| Formula | Space group | System | Theory | Remark | Result |
|---|---|---|---|---|---|
| amorphous Al56Zr39Ti5 oxide | - | - | r2SCAN+rVV10 | a learned potential made the glass | S$_{vib}$(300 K) 1.89 k_B per atom; phonon zero-point energy 80.5 meV/atom |
| tetragonal HfNV$_{2}$ | No. 129 | - | PBEsol+DMFT | - | electronic specific-heat coefficient γ 12.396 mJ/(mol K²) |
| tetragonal Te$_{3}$Ti | No. 123 | +1% isotropic strain within the (110) plane | PBEsol+DMFT | - | electronic specific-heat coefficient γ 82.08 mJ/(mol K²) |
| hexagonal Ag$_{4}$LaMg$_{6}$ | No. 187 | - | r2SCAN meta-GGA | - | distance to the convex hull 21 meV/atom; E$_{coh}$ per atom 2.53 eV per atom; DOS at E$_{F}$ 0.51 per eV per atom; bare Sommerfeld coefficient 13.3 mJ/(mol K²); mass density 5.00 g cm⁻³ |
| monoclinic As$_{2}$BiNi$_{2}$Sb | No. 4 | - | PBEsol+DMFT | - | electronic specific-heat coefficient γ 5.160 mJ/(mol K²) |
| cubic Fe$_{2}$TaZn | No. 225 | - | r2SCAN meta-GGA | - | distance to the convex hull 162 meV/atom; E$_{coh}$ per atom 4.62 eV per atom; DOS at E$_{F}$ 1.15 per eV per atom; bare Sommerfeld coefficient 10.80 mJ/(mol K²); mass density 11.06 g cm⁻³; formation enthalpy with spin-orbit coupling 0.066 eV per atom |
| NdCrO4 | I41/amd | (110) surface, 5.1 Å film | PBEsol+DMFT | - | electronic specific-heat coefficient γ 35.742 mJ/(mol K²) |
| RbK2SnSb3 | Cm | - | r2SCAN+rVV10 | - | distance to the convex hull 18 meV/atom; E$_{coh}$ per atom 2.57 eV per atom; DOS at E$_{F}$ 0.015 per eV per atom; bare Sommerfeld coefficient 0.28 mJ/(mol K²); mass density 4.01 g cm⁻³; formation enthalpy with spin-orbit coupling -0.492 eV per atom |
| monoclinic As$_{2}$GaLiO$_{7}$ | No. 5 | - | r2SCAN meta-GGA | - | constant-volume heat capacity at 50 K 29 J/(mol K); constant-volume heat capacity at 100 K 80 J/(mol K); constant-volume heat capacity at 200 K 155 J/(mol K); constant-volume heat capacity at 298 K 196 J/(mol K); constant-volume heat capacity at 600 K 246 J/(mol K); constant-volume heat capacity at 1000 K 263 J/(mol K) |
| tetragonal Ag$_{2}$CoCu$_{2}$ | No. 139 | +1% isotropic strain within the (001) plane | PBEsol+DMFT | - | electronic specific-heat coefficient γ 70.40 mJ/(mol K²) |
| CoFeHf glass (atomic ratio Co:Fe:Hf = 49:40:11) | - | - | r2SCAN meta-GGA | a learned potential made the glass | S$_{vib}$(300 K) 3.75 k_B per atom; phonon zero-point energy 34.5 meV/atom |
| trigonal MoTe$_{8}$VW$_{2}$ | No. 156 | +1.5% isotropic strain within the (0001) plane | PBEsol+DMFT | - | electronic specific-heat coefficient γ 21.70 mJ/(mol K²) |
| orthorhombic Ag$_{5}$Ga$_{3}$ | No. 25 | - | r2SCAN meta-GGA | - | distance to the convex hull 51 meV/atom; E$_{coh}$ per atom 2.82 eV per atom; DOS at E$_{F}$ 0.26 per eV per atom; bare Sommerfeld coefficient 4.96 mJ/(mol K²); mass density 9.13 g cm⁻³ |
| tetragonal As$_{3}$CsIn$_{2}$Zn | No. 131 | - | r2SCAN+rVV10, harmonic | - | ω$_{upper}$/ω$_{lower}$ of the lowest phonon gap (r2SCAN, 1 if none) 1; zero-point energy (ZPE) calculated with r2SCAN 23.4 meV/atom; DFT (r2SCAN) vibrational entropy at T = 298 K 299.6 J/(mol K) |
| monoclinic Ca$_{8}$In$_{2}$Ru | No. 12 | - | r2SCAN meta-GGA | - | distance to the convex hull 67 meV/atom; E$_{coh}$ per atom 2.74 eV per atom; DOS at E$_{F}$ 0.51 per eV per atom; bare Sommerfeld coefficient 13.3 mJ/(mol K²); mass density 3.15 g cm⁻³ |
| orthorhombic BC$_{3}$Co$_{2}$ | No. 69 | - | PBEsol+DMFT | - | electronic specific-heat coefficient γ 14.082 mJ/(mol K²) |
| Ti6Ga2As | P-62m | - | r2SCAN meta-GGA | - | distance to the convex hull 7 meV/atom; E$_{coh}$ per atom 4.69 eV per atom; DOS at E$_{F}$ 0.76 per eV per atom; bare Sommerfeld coefficient 16.11 mJ/(mol K²); mass density 5.67 g cm⁻³ |
| cubic AuInTi$_{6}$ | No. 200 | under 1.5 GPa pressure | PBEsol+DMFT | - | electronic specific-heat coefficient γ 27.472 mJ/(mol K²) |
| Rh4Pd2In2C | P4/mmm | - | r2SCAN meta-GGA | - | distance to the convex hull 41 meV/atom; E$_{coh}$ per atom 4.99 eV per atom; DOS at E$_{F}$ 0.79 per eV per atom; bare Sommerfeld coefficient 16.83 mJ/(mol K²); mass density 10.97 g cm⁻³ |
| AgMnF6 | P-1 | - | r2SCAN+U | - | constant-volume heat capacity at 50 K 36.0 J/(mol K); constant-volume heat capacity at 100 K 79.2 J/(mol K); constant-volume heat capacity at 200 K 136.0 J/(mol K); constant-volume heat capacity at 298 K 163.2 J/(mol K); constant-volume heat capacity at 600 K 188.8 J/(mol K); constant-volume heat capacity at 1000 K 195.2 J/(mol K) |
| Sr6IrAu2 | Pnnm | - | r2SCAN meta-GGA | - | distance to the convex hull 36 meV/atom; E$_{coh}$ per atom 3.19 eV per atom; DOS at E$_{F}$ 0.55 per eV per atom; bare Sommerfeld coefficient 11.61 mJ/(mol K²); mass density 5.10 g cm⁻³; formation enthalpy with spin-orbit coupling -0.426 eV per atom |
| monoclinic La$_{6}$P$_{2}$STe$_{3}$ | No. 12 | - | r2SCAN+rVV10 | - | distance to the convex hull 1 meV/atom; E$_{coh}$ per atom 5.58 eV per atom; DOS at E$_{F}$ 0.41 per eV per atom; bare Sommerfeld coefficient 11.5 mJ/(mol K²); mass density 6.02 g cm⁻³; formation enthalpy with spin-orbit coupling -1.994 eV per atom |
| cubic Mo$_{5}$V$_{3}$ | No. 229 | - | r2SCAN meta-GGA | - | distance to the convex hull 15 meV/atom; E$_{coh}$ per atom 5.39 eV per atom; DOS at E$_{F}$ 0.51 per eV per atom; bare Sommerfeld coefficient 9.68 mJ/(mol K²); mass density 8.97 g cm⁻³ |
| orthorhombic HfN$_{4}$NbZr$_{2}$ | No. 25 | - | PBEsol+DMFT | - | electronic specific-heat coefficient γ 7.456 mJ/(mol K²) |